Simulation summary

We ran r2SCAN+rVV10 on Np2NaK3S6 (C2/m) and found that its EFG Vzz (Na) is 0.39 ×10²¹ V/m², its EFG asymmetry parameter η at the Na site is 0.28, its Na quadrupolar coupling magnitude is 0.972 MHz and its highest Na NQR frequency is 0.492 MHz.